1. CdGaPS (space group No. 160), conduction electrons: r²SCAN + spin-orbit coupling (S²σ/τ)_max at T = 600 K subject to abs(S) ≥ 100 μV/K 3.9 ×10¹⁰ W/(m K² s)
2. C8N4S3 (space group No. 14): r²SCAN+rVV10 energy offset between the first and second valence bands 0.04 eV